formula, space group, theory, result
hafnium tantalum nitride (Hf₅TaN₆), C2/m, DFT (r2SCAN), 5d orbital population per Hf atom (occupied states) 2.4; occupied Hf 5d band centre relative to EF -5.02 eV; 5d orbital population per Ta atom (occupied states) 3.5; occupied Ta 5d band centre relative to EF -3.86 eV; 2p orbital population per N atom (occupied states) 4.1; occupied N 2p band centre relative to EF -6.13 eV
rubidium telluride (Rb₂Te₃), Pnma, hybrid DFT (HSE06), calculated energy band gap 1.39 eV
Nb-Ni-Ru compound Nb₆NiRu₅, C2/m, DFT (r2SCAN), Im ε_inter at ħω = 0.5 eV 107; Im ε_inter at ħω = 0.75 eV 60; Im ε_inter at ħω = 1 eV 46; Im ε_inter at ħω = 1.25 eV 42; Im ε_inter at ħω = 1.5 eV 42; Im ε_inter at ħω = 2 eV 37
LaAsTe, Pnma, r²SCAN+rVV10, K/G 1.64; longitudinal wave velocity 4.17 km/s; transverse wave speed cT 2.41 km/s; average sound velocity 2.68 km/s; θ_Debye 261 K; theoretical minimum κL 0.54 W/m-K
Ir(111) on SnO2(101) (rutile structure), -, r²SCAN+rVV10, interlayer distance at the interface 1.96 Å
Hf-Cu compound HfCu₃, Pmmn, DFT (r2SCAN), volume per atom 13.9 Å^3/atom
rubidium sodium cadmium bromide (RbNaCd₂Br₆), R3, r²SCAN+rVV10, ab-plane effective electron mass 0.37 m_e; me*[001] 0.29 m_e
ordered ScTe₀.₅S₀.₅, P6₃/mmc, DFT (r2SCAN), 3d orbital population per Sc atom (occupied states) 2.0; occupied Sc 3d band centre relative to EF -2.99 eV; 5s orbital population per Te atom (occupied states) 1.7; occupied Te 5s band centre relative to EF -12.49 eV; 5p orbital population per Te atom (occupied states) 4.6; occupied Te 5p band centre relative to EF -4.08 eV